r²SCAN run on tetragonal TiHf2O6 (P4_2/mnm, tetragonal) finished: cell volume V (Z = 2) = 212.6 Å³
r²SCAN run on rhombohedral VMgO2 (R-3m, rhombohedral) finished: unit cell volume (hexagonal axes) = 114.4 Å³, number of atoms in the cell = 12
r²SCAN run on cubic YLaIn4 (F-43m, cubic) (remark: doubtful) finished: cell volume = 629.8 Å³, number of formula units Z = 4
r²SCAN run on orthorhombic SnZnMgO4 (Imma, orthorhombic) finished: unit cell volume = 320.9 Å³, number of atoms in the cell = 28, volume per atom = 11.46 Å³